Simulation summary

With r2SCAN+U, we obtain for tetragonal manganese dioxide (MnO2) (P4_2/m) (T = 600 K) a third-order force as a percentage of the second-order force for classical thermal displacements of 18, a 4ph percentage of the scattering rate of heat-carrying modes of 6 and a Wigner coherence term as a percentage of total κL of 2.
Calculations on Zn2GeSiP4 (I-4) (at 300 K) with DFT (r2SCAN) yield a third-order force as a percentage of the second-order force for classical thermal displacements of 15, a 4ph percentage of the scattering rate of heat-carrying modes of 6 and a Wigner coherence term as a percentage of total κL of 0.00.